Computed values

Task: estimate the PBE+U result for orthorhombic CoAu$_{2}$O$_{4}$ (Pnma).
Answer: unit-cell volume (28 atoms) 385.3 Å³ and volume per atom 13.76 Å³

Q: What does r2SCAN+rVV10 give for monoclinic Bi$_{2}$OCl$_{2}$F$_{2}$ (C2/m)?
A: The unit-cell volume (Z = 4) is 544.3 Å³.

Task: estimate the r2SCAN+rVV10 result for rhombohedral Ir$_{3}$SbS$_{7}$ (R3).
Answer: unit-cell volume (hexagonal axes, 33 atoms) 587.7 Å³ and volume per atom 17.81 Å³

Task: estimate the PBEsol result for Pd4NiCu3 (P4/mmm).
Answer: unit-cell volume 103.3 Å³ and number of formula units Z 1

Task: estimate the HSE06 result for orthorhombic AgSbSe$_{3}$ (Cmcm).
Answer: unit-cell volume 506.8 Å³, number of atoms in the cell 20 and volume per atom 25.34 Å³

Q: What does r2SCAN+rVV10 give for Ba2Zn2Sb3 (I4/mmm)?
A: The unit-cell volume is 423.4 Å³ and the number of formula units Z is 2.

Q: What does HSE06 give for orthorhombic RbNaMnF$_{5}$ (Pmmm)?
A: The unit-cell volume is 138.9 Å³ and the number of atoms in the cell is 8.

Q: What does HSE06 give for triclinic BaB$_{2}$SiS$_{6}$ (P1)?
A: The unit-cell volume is 193.0 Å³, the number of atoms in the cell is 10 and the volume per atom is 19.30 Å³.